First-principles data

Compound, Symmetry, Functional, Onset of direct absorption at 1 per μm [eV], Theoretical onset above band gap [eV], Onset of direct absorption at 10 per μm [eV], Direct absorption at 589 nm [per μm], Efficiency of an ideal solar cell 0.5 μm thick by direct absorption [%]
tetragonal Ca2TlCs2Cl7, "I4/mmm, #139", r2SCAN+rVV10 shifted to the HSE06 gap, 5.92, 0.12, 6.23, 0.00, 0.0
monoclinic Ga2NiCl8, "C2/c, #15", r2SCAN+U+rVV10 shifted to the HSE06 gap, 4.48, 0.09, 4.65, 0.00, 0.0